Calculated properties

| Formula | Space group | Case | Functional | Remark | Result |
|---|---|---|---|---|---|
| tetragonal Ga₂SiSe | I-42d | - | r2SCAN + SOC | - | valence-band spin-orbit splitting Δ_SO 0.19 eV; VB spin splitting 0.00 meV; SOC-induced conduction-band spin splitting 18 meV |
| orthorhombic Ga₂Pt₅Fe | Cmmm | - | r²SCAN | - | largest local spin moment inside an integration sphere 3.35 Bohr magnetons |
| hexagonal Y₅Ge₃ | P6₃/mcm | dilute limit of Ca doping | r²SCAN | it replaces Y | ΔH_soln (at solute saturation) 0.10 eV; volume difference relative to the pure host 2.0 Å³ per solute atom |
| monoclinic MnSb₄S₇ | C2/m | - | r2SCAN+rVV10 | - | Weiss constant θ -90 K |
| Ag7VF12 | R-3 | - | r2SCAN + SOC | - | orbital moment of V for c-axis magnetisation 0.007 Bohr magnetons; orbital magnetic moment of vanadium with spins along the a axis -0.014 Bohr magnetons |
| tetragonal Ga₂ZnSiAs₄ | I-42m | - | r2SCAN shifted to the HSE06 gap | - | theoretical absorption onset energy minus bandgap 0.09 eV; direct absorption edge (α = 10 μm⁻¹) 2.69 eV; direct contribution to the absorption coefficient at 589 nm 2.9 per μm; ideal solar conversion efficiency of a 0.5 micron thick PV cell without phonon-assisted absorption 25.5 % |
| orthorhombic Ca₇LiGe₃H₃ | Pnma | As-on-Ge substitution, growth environment most conducive to this defect, lattice site 4c (0.39, 0.25, 0.42) | r2SCAN with HSE06 band edges | - | charge-state +1 formation energy (E_F at the VB maximum) -0.78 eV; charge-state 0 formation energy (E_F at the VB maximum) 0.45 eV |
| KNi2Te3 | P-3m1 | - | r2SCAN+rVV10 | - | mean atomic volume 27.2 A^3/atom |
| P42/m La2Pd2O5(100) on P4/ncc Sr3SiO5(100) | - | - | r2SCAN+rVV10 | - | separation work 1.66 J/m^2; shortest interatomic distance across the interface 2.27 Å; interface dipole potential step ΔV 2.12 eV |
| triclinic Ag₉BS₆ | P1 | hole carriers | r2SCAN + SOC | The undoped crystal's own electrons and holes change the coefficient by 10 μV/K or more up to 10¹⁸ per cm³ at 600 K and up to 10¹⁹ at 900 K, and the second set's often at heavier doping and lower temperature too. Those values, of which some even have their sign reversed, hang on the gap, and on giving electrons and holes the same relaxation time. r2SCAN usually makes a gap too narrow. HSE06 gives these bands a gap of 1.17 eV | maximum power factor divided by relaxation time at 300 K 11 ×10¹⁰ W/(m K² s); maximum power factor divided by relaxation time at 600 K 22 ×10¹⁰ W/(m K² s); maximum power factor divided by relaxation time at 900 K 28 ×10¹⁰ W/(m K² s) |
| trigonal GaCo₃Fe₂(10-10) slab | P-3m1 | 6.9 Å thick | LDA | - | work function Φ 4.44 eV |
| monoclinic Hg₄CdZnS₂Se₄ | Cm | (100) biaxial strain, ε = +4.5% | HSE06 | - | theoretical min. direct gap 0.404 eV |
| monoclinic SnSrS₂ | Cm | - | HSE06 | - | theoretical electronic band gap 0.84 eV |
| rhombohedral Sn₆AuPd₈ | R-3 | - | r²SCAN | - | unscreened Drude plasma energy 5.44 eV; smallest eigenvalue of the unscreened plasma frequency tensor 5.17 eV; ħω of the lowest plasmon 12.00 eV; localized surface plasmon resonance quality factor −ε_1/ε_2 at 633 nm 0.69; percentage of solar radiation absorbed by an opaque slab 30 %; light transmittance τ_v of a 10 nm layer 32 % |
| monoclinic CeTl₃Sb₂Te₆ | C2/m | - | r2SCAN+rVV10 | - | net spin moment 0.00 μB per atom |
| trigonal TbPbF₅ | P3m1 | - | r²SCAN | - | bulk modulus B 70 GPa |
| Ca2Zn3In | Fmmm | - | r²SCAN | - | theoretical electronic band gap 0.00 eV |
| ZnCrP2O7 | P-1 | - | r2SCAN+U | - | distance between the nearest phosphorus and oxygen atoms 1.50 Å; distance between the nearest chromium and oxygen atoms 2.00 Å; distance between the nearest zinc and oxygen atoms 2.02 Å |
| rhombohedral BiGa₂As | R3m | - | r2SCAN+rVV10 | - | bulk modulus B 56 GPa |
| monoclinic Ag₈Mg₂Sc | C2/m | - | r²SCAN | - | ε_1 at 633 nm -15; imaginary part of the dielectric function at 633 nm 18 |
| monoclinic GaZnCuSe₃ | Cm | - | HSE06 + SOC | - | intrinsic thermopower at 600 K -593 uV/K; intrinsic thermopower at 900 K -395 uV/K |
| rhombohedral MnNa₂TeO₆ | R3 | Se-on-O substitution (3-fold site), 1-in-24 replacement | r2SCAN+rVV10 | doubtful: it includes the strain energy of another functional's geometry | ΔE_sub 3.59 eV |
| Fr4Mn3F10 | I4/mmm | - | r2SCAN+U | - | distance to the convex hull 10 meV/atom; theoretical density 6.59 g/cm^3; SOC-corrected formation energy -2.953 eV per atom |
| monoclinic In₂Ag₂SiS₆ | Cc | - | r2SCAN + SOC | - | intrinsic thermopower at 900 K -704 uV/K |